Calculated properties

## TaTi2VSi4 [Pmm2]
PET-MAD-S 1.6 (machine-learned potential) results
volume of the conventional unit cell: 116.1 Å³
number of atoms in the cell: 8

## Cd2Pb8Se3STe6 [Pm]
DFT-PBEsol results
remark: doubtful: the cells may differ in a second way, such as a distortion that only some of them made, so their differences needn't come from the stated change
volume of the conventional unit cell (20 atoms): 650.7 Å³

## NaHfI5 [P-1]
DFT-r2SCAN results
volume of the conventional unit cell: 588.6 Å³
number of atoms in the cell: 14
volume per atom: 42.04 Å³

## Pd7SbAs2 [I4/mmm]
DFT-r2SCAN results
volume of the conventional unit cell: 331.2 Å³
number of atoms in the cell: 20
volume per atom: 16.56 Å³

## Gd2NBr2 [P-3m1]
r²SCAN+rVV10 results
volume of the conventional unit cell (5 atoms): 115.2 Å³

## TiIrRhCu [Pmmm]
DFT-r2SCAN results
volume of the conventional unit cell (Z = 1): 54.24 Å³

## MoIr2Cu [I4/mmm]
DFT-PBEsol results
volume of the conventional unit cell (Z = 2): 109.8 Å³

## CuSiO3 [P21/c]
r²SCAN+U results
volume of the conventional unit cell (Z = 8): 444.8 Å³